Simulation summary

r²SCAN predicts that LaNi3Ga2 (P6/mmm) has a wavelength of the dip in reflectivity of 510 nm and a reflectivity at the bottom of the spectral dip of 42 %.

r²SCAN gives CaPd2Si2 (P4/nmm) a DOS at E_F of 0.42 per eV per atom.

r²SCAN+rVV10 predicts that Na3Li2I3Br2 (I4/mmm) has an E_above_hull of 37 meV atom⁻¹, a cohesive energy of 2.94 eV atom⁻¹, a crystallographic density D_x of 3.50 g/cm³ and a SOC-corrected formation energy of -1.531 eV atom⁻¹.

r²SCAN with HSE06 band edges predicts that fluorine substituting for sulfur in CuAu-type copper indium sulfide (remark: further charges may be stable) has a (+/−) transition level above the valence band of 1.06 eV and a (+/−) transition level below the conduction band of 0.07 eV.

r²SCAN predicts that Zr5Si3 (I4/mcm) has a DOS at E_F of 0.81 per eV per atom.

PBE gives PbCuAsS3 (Pmn21) a formation enthalpy of -0.3 eV atom⁻¹.

r²SCAN predicts that La6AuZn2 (Fmmm) has a formation enthalpy of -0.3 eV atom⁻¹.

a dielectric-dependent hybrid + spin-orbit coupling gives the KTaO3/Pb0.5Sr0.5HfO3 interface grown on Pb0.5Sr0.5HfO3(001) a VBM of KTaO3 relative to Pb0.5Sr0.5HfO3 of -0.740 eV, a computed bandgap of KTaO3 of 3.545 eV and a computed bandgap of Pb0.5Sr0.5HfO3 of 4.271 eV.

HSE06 gives W2CSi (Pmm2) an electronic density of states near the Fermi level (within about 0.2 eV) of 0.317 states/eV per atom, a Fermi velocity averaged over the Fermi surface of 5.003 10⁵ m/s, a polycrystalline shear modulus in the Voigt-Reuss-Hill approximation of 119.8 GPa, an aggregate Young's modulus Y (VRH) of 313.7 GPa, a ν_VRH of 0.309 and a longitudinal wave velocity of the polycrystalline aggregate of 5.766 km s⁻¹.

EAM (force field) predicts that Au5Pd (R32) has a lowest zone-center optical phonon frequency (negative if imaginary) of 52.03 cm-1.

r²SCAN predicts that CuScSnSe3 (Cmcm) has an energy spacing of the two uppermost valence bands of 0.00 eV.

r²SCAN+rVV10 gives La5RhS4 (I4/mmm) an interband contribution to ε_2 at 3 eV of 6.9 and an interband contribution to ε_2 at 5 eV of 5.3.

r²SCAN shifted to the HSE06 gap predicts that double perovskite Sr2InSbO6 has a n_b(589 nm) of 1.96, an index of refraction at 589 nm for light polarized perpendicular to the ab-plane of 1.96 and a refractive index n along [100] at λ = 589 nm of 1.97.

DD-RSH-CAM predicts that Li on Mg's site in calcium ferrite-type MgAl2O4 (Pnma) (remark: further charges may be stable) has a (0/−) acceptor level above the valence band of 1.89 eV and a (0/−) acceptor level below the conduction band of 7.19 eV.

r²SCAN shifted to the HSE06 gap predicts that CaCuP2O7 (P21/c) has a n(0) of 1.65, a high-frequency relative permittivity of 2.73, a n(589 nm) of 1.67, an optical anisotropy Δn in the long-wavelength limit of 0.044, an optical anisotropy Δn (589 nm) of 0.051 and an Abbe value of 58.

HSE06 gives Mg3(BO3)(CO3)(OH) (P21) a computed bandgap energy of 7.1 eV.

PBEsol gives Eu2H3Cl (P-3m1) ((0001) in-plane biaxial strain of +0.8%) a maximum local spin moment of 6.649 μB, a ΔE vs. the undeformed cell of 0.669 meV atom⁻¹ and a mean in-plane normal stress in the tension-positive convention of 0.904 GPa.

r²SCAN+U predicts that PbNi(SeO3)2 (Cmc21) has a Curie-Weiss temperature θ_CW of -14 K.

r²SCAN predicts that NaTbS2 (R-3m) (remark: 4f levels left out) has an E_above_hull of 0.0 meV atom⁻¹ and a crystallographic density D_x of 4.47 g/cm³.

r²SCAN gives the (100) surface of Ra3Ga3N5 (C2/c) a specific surface energy of 0.6 J m⁻².

LDA predicts that C22H24Te4 (P-1) has a computed direct band gap of 0.842 eV.

r²SCAN gives Ba4IrAu (I4/mcm) an unscreened intraband plasma energy of 2.32 eV, a first (lowest) plasmon energy of 8.54 eV, a plasmonic figure of merit −ε′/ε″ at 633 nm of 0.03, a percentage of solar radiation absorbed by an opaque slab of 51 %, a visible light transmission (VLT) through a 10 nm film of 51 % and a width of the hyperbolic region of 0.00 eV.

PET-MAD-S 1.6 (machine-learned potential) gives Ti2ZrRuN4 (P-6m2) (at 3 GPa) an atomic volume of 10 Å³ per atom.

r²SCAN gives Y2IrSi (Amm2) a 4d-projected local density of states at the Fermi level per eV per yttrium atom of 0.56, a 5d-projected local density of states at the Fermi level per eV per iridium atom of 0.37 and a 3p-projected local density of states at the Fermi level per eV per silicon atom of 0.45.

HSE06 gives LaY3O6 (Ia-3) a high-frequency relative permittivity of 3.60, an index of refraction of 1.90, a refractive index anisotropy (Δn) of 0.000, an electronic zero-frequency reflectivity R(0) of 0.096 and an optical polarizability of 17.5 Å³ per formula unit.

PBEsol predicts that ordered In0.4Al0.6P0.8Sb0.2(11-20) (R3m) (film thickness 6.1 Å) has a computed bandgap energy of 0.2 eV.

r²SCAN gives Y3Zn3Ga2 (Cmcm) a volume-normalised absorption cross-section of a small spherical particle in water over 400–700 nm of 19 μm²/μm³ and a volume-normalised absorption cross-section of a small spherical particle in water over 700–1350 nm of 5.3 μm²/μm³.

r²SCAN+rVV10 predicts that an Al(111)/Si-ended Mo5Si3(110) stack (remark: this method failed its lab check) has a work of separation of 2.15 J m⁻², an interfacial work of adhesion (bounded above by 2γ of the metal) of 2.06 J m⁻² and an angle of contact of 0 °.

PBEsol predicts that AuCu3-type LuPt3 has a formation enthalpy of -1.0 eV atom⁻¹.

r²SCAN gives Y2Mn2GeSiC (Cm) an elastic constant C44 of 93.5 GPa, an elastic constant C55 of 73.2 GPa, an elastic constant C66 of 67.9 GPa, an elastic constant C15 of 10.8 GPa, an elastic constant C25 of 6.0 GPa and an elastic constant C35 of -14.9 GPa.

r²SCAN+rVV10 with HSE06 band edges gives an aluminum-on-cadmium antisite in defect chalcopyrite CdAl2Te4 a (+/−) transition level above the valence band of 2.22 eV and a (+/−) transition level below the conduction band of 0.35 eV.

HSE06 predicts that Sr2Cu2PuS5 (C2/m) has a computed bandgap energy of 0.7 eV.